1. Al2Ga3InP6 (space group Pmm2): LDA unit cell volume 249.4 Å³, number of formula units Z 1, volume per atom 20.78 Å³
2. RuPd5Pt3 (space group Imm2): vdW-DF2 (remark: doubtful: the cells may be in different spin or electronic states, so their differences needn't come from the stated change) unit cell volume 305.4 Å³, number of formula units Z 2, volume per atom 16.97 Å³
3. AlIn4P3As2 (space group Imm2): MS0 volume of the unit cell 513.2 Å³, number of formula units Z 2, volume per atom 25.66 Å³
4. La3Hg2Sn4 (space group C2/m): optB88-vdW unit-cell volume (Z = 2) 535.8 Å³, volume per atom 29.77 Å³
5. BiCdCaSrAs (space group Cmc21): HSE volume of the unit cell 613.4 Å³, number of formula units Z 4, volume per atom 30.67 Å³
6. AlGa2BP4 (space group Pm): GGA-PBEsol unit cell volume (8 atoms) 142.6 Å³, volume per atom 17.82 Å³
7. Sr2GeMnO6 (space group P-3m1): SevenNet-l3i5 (machine-learned potential) (remark: not the ground state) unit-cell volume 132.1 Å³, number of formula units Z 1
8. CoCuSi4 (space group R-3m): GGA-PBE volume of the unit cell (hexagonal axes, 18 atoms) 251.2 Å³